Calculated properties

Task: estimate the r2SCAN result for NbPSe (Immm, No. 71).
Answer: unit cell volume (Z = 4) 211.1 Å³ and volume per atom 17.59 Å³

Task: estimate the SevenNet-l3i5 (machine-learned potential) result for CaZn<sub>2</sub>Sb<sub>2</sub> (P-3m1, No. 164).
Answer: unit cell volume (5 atoms) 131.1 Å³